DFT results

With r2SCAN, we obtain for CaNi2SiP in I4mm, #107 a DOS at EF of 0.57 per eV per atom.